Calculated properties

With DFT-LDA, we obtain for WC-type ZrTe a conventional cell volume (Z = 1) of 45.91 Å³. Calculations on cubic Cr2As [Fm-3m, cubic] with DFT (PBEsol) (remark: not the ground state) yield a conventional cell volume (Z = 4) of 176.2 Å³. Calculations on Sn5Ge11 [P3m1] with r2SCAN meta-GGA yield a conventional cell volume of 424.9 Å³, a number of formula units Z of 1 and a volume per atom of 26.56 Å³. Calculations on orthorhombic MnFe2Pt2Ni7 [Pmmm, orthorhombic] with MACE-MPA-0 (machine-learned potential) yield a conventional cell volume (Z = 1) of 146.5 Å³. Calculations on cubic MgZrIrAl [F-43m, cubic] with HSE06 hybrid DFT yield a conventional cell volume (16 atoms) of 262.6 Å³. Calculations on Ti2SC [P63/mmc] with DFT (PBEsol) yield a conventional cell volume (8 atoms) of 96.98 Å³. Calculations on rhombohedral Bi2RuFeO6 [R3, rhombohedral] with DFT (PBEsol) yield a conventional cell volume (hexagonal axes) of 363.3 Å³ and a number of formula units Z of 3. With r2SCAN meta-GGA, we obtain for orthorhombic Ba2WS5 [Pnma, orthorhombic] a conventional cell volume (32 atoms) of 876.5 Å³. Calculations on rock-salt ZrC [Fm-3m] with DFT-LDA yield a conventional cell volume of 100.0 Å³ and a number of atoms in the cell of 8. Calculations on Zn2SnGeAs4 [C2] with PBEsol+D3 yield a conventional cell volume of 375.3 Å³ and a number of formula units Z of 2. Calculations on trigonal In3Al3SbP2As3 [P31m, trigonal] with optB86b-vdW yield a conventional cell volume of 310.9 Å³ and a number of formula units Z of 1. With r2SCAN meta-GGA, we obtain for tetragonal TiGaSb [P4/nmm, tetragonal] a conventional cell volume of 115.5 Å³ and a number of formula units Z of 2. With DFT-LDA, we obtain for monoclinic Ga2Se5 [C2/m, monoclinic] a conventional cell volume (14 atoms) of 322.8 Å³. Calculations on CdMg3ZnS2Te3 [Cm] with DFT-LDA yield a conventional cell volume of 541.3 Å³ and a number of formula units Z of 2. With r2SCAN meta-GGA, we obtain for tetragonal Cu2NiPS4 [I-4, tetragonal] a conventional cell volume (16 atoms) of 271.2 Å³. With r2SCAN meta-GGA, we obtain for Mo2SiGe3 [Cm] a conventional cell volume of 175.4 Å³, a number of formula units Z of 2 and a volume per atom of 14.61 Å³. With HSE06 hybrid DFT, we obtain for monoclinic BaBiO3 [C2/m, monoclinic] a conventional cell volume of 328.4 Å³ and a number of formula units Z of 4. With r2SCAN meta-GGA, we obtain for tetragonal SrIrSiN [P4/nmm, tetragonal] a conventional cell volume (Z = 2) of 135.6 Å³. With DFT (PBE), we obtain for hexagonal YNiP [P63/mmc, hexagonal] a conventional cell volume of 204.2 Å³ and a number of atoms in the cell of 12. With r2SCAN+D3(BJ)-ATM, we obtain for orthorhombic CsRbLi2Zn2O4 [C222, orthorhombic] a conventional cell volume (20 atoms) of 288.5 Å³. With r2SCAN meta-GGA, we obtain for tetragonal Zr2PdPtCu2Al2 [P-4m2, tetragonal] a conventional cell volume of 126.9 Å³, a number of formula units Z of 1 and a volume per atom of 15.86 Å³. With r2SCANh, we obtain for LaTaO4 [Cmc21] a conventional cell volume of 326.9 Å³ and a number of formula units Z of 4. With HSE06 hybrid DFT, we obtain for monoclinic K2CoF2Br2 [C2/m, monoclinic] a conventional cell volume (Z = 2) of 326.7 Å³. With r2SCAN meta-GGA, we obtain for tetragonal CaMnRuP2 [I-4m2, tetragonal] a conventional cell volume of 157.0 Å³ and a number of formula units Z of 2.